Q: What does MACE-MPA-0 (machine-learned potential) give for CsZnBAsPO8 [P1, triclinic]?
A: The unit cell volume is 414.2 Å³, the number of atoms in the cell is 26 and the volume per atom is 15.93 Å³.

Q: What does r2SCAN+U give for NiHfF6 [R-3, rhombohedral]?
A: The conventional cell volume (hexagonal axes, 24 atoms) is 339.6 Å³.

Task: estimate the DFT (PBEsol) result for ZnCu2Al2S6 [P1, triclinic].
Answer: unit cell volume 210.9 Å³ and number of formula units Z 1

Q: What does GAM give for GaAl2PSb2 [Imm2]?
A: The unit-cell volume (Z = 2) is 326.0 Å³.

Task: estimate the rev-vdW-DF2 result for CsKTiF6 [P312].
Answer: cell volume V 199.7 Å³, number of atoms in the cell 9 and volume per atom 22.19 Å³

Task: estimate the r2SCAN meta-GGA result for Ru3Rh4Co [Amm2, orthorhombic].
Answer: unit cell volume (16 atoms) 214.7 Å³

Q: What does HSEsol give for AgBiSe2 [P-3m1, trigonal]?
A: The unit cell volume is 97.08 Å³, the number of formula units Z is 1 and the volume per atom is 24.27 Å³.

Q: What does DFT (PBEsol) give for Ba3ZnO4 [R-3c, rhombohedral]?
A: The cell volume V (hexagonal axes) is 868.0 Å³ and the number of formula units Z is 6.

Q: What does PET-OMat-S (machine-learned potential) give for La2CrCu3P4 [P-4m2, tetragonal]?
A: The unit-cell volume (10 atoms) is 171.6 Å³.

Q: What does HSE06 hybrid DFT give for antifluorite Mg2Ge [Fm-3m, cubic]?
A: The volume of the conventional unit cell is 259.0 Å³, the number of formula units Z is 4 and the volume per atom is 21.58 Å³.

Q: What does r2SCAN+U+rVV10 give for Tl4Mg2FeCl11 [Amm2]?
A: The conventional cell volume is 960.1 Å³, the number of atoms in the cell is 36 and the volume per atom is 26.67 Å³.

Task: estimate the r2SCAN meta-GGA result for Ga4SnSb2Te [I-4, tetragonal].
Answer: cell volume (16 atoms) 470.9 Å³